First-principles data

| Crystal | Symmetry | Method | Wavelength of the reflectance dip [nm] | Reflectance at the dip minimum [%] |
|---|---|---|---|---|
| Sc2MgRu | P4/mmm | DFT (r2SCAN) | 390 | 42 |
| Nb₅Ru₆Ta | Cmmm | DFT (r2SCAN) | 550 | 54 |
| Ni5Zn6 | Immm | DFT (r2SCAN) | 400 | 34 |
| Au₂TiZn | Fm-3m | DFT (r2SCAN) | 570 | 37 |
| Y2AuZn16 | R3m | DFT (r2SCAN) | 630 | 55 |
| CSe₂TeY₄ | P2/m | DFT (r2SCAN) | 450 | 22 |
| Ag₃La₂Pd₂ | C2/m | DFT (r2SCAN) | 440 | 41 |
| As₃Ba₂Pt₇Sc | I-4m2 | DFT (r2SCAN) | 520 | 41 |
| GeIn₃PtRhY₃ | P-6 | DFT (r2SCAN) | 420 | 44 |
| Cs₂FHg | C2/m | r²SCAN+rVV10 | 430 | 7 |
| Al₄HfNi₂Zn | I4/mmm | DFT (r2SCAN) | 480 | 44 |
| SrPtSb | P-6m2 | r²SCAN+rVV10 | 500 | 35 |
| C₂₆H₂₂N₆S₈ | P-1 | r²SCAN+rVV10 | 500 | 7 |
| NbV2Ga | P4/mmm | DFT (r2SCAN) | 480 | 49 |
| Sc2Pd8As | P4/mmm | DFT (r2SCAN) | 740 | 54 |
| zirconium diarsenide (ZrAs₂) | Pnma | DFT (r2SCAN) | 670 | 49 |
| BRu₂Si₂Y₂ | C2/m | DFT (r2SCAN) | 660 | 41 |
| Ca₂Si₆Sr | C2/m | DFT (r2SCAN) | 460 | 39 |
| GaHf₃ | Pm-3m | DFT (r2SCAN) | 670 | 58 |
| Hf₂IrRh | Pmmn | DFT (r2SCAN) | 390 | 39 |
| SrPdSn2 | R-3m | DFT (r2SCAN) | 440 | 39 |
| Y2Cu2Bi | P4/mbm | DFT (r2SCAN) | 490 | 47 |
| Ca2Ag3Ga4Sn | P-4m2 | DFT (r2SCAN) | 570 | 51 |
| Au₁₂Pd₃Pt | P4/mmm | DFT (r2SCAN) | 520 | 49 |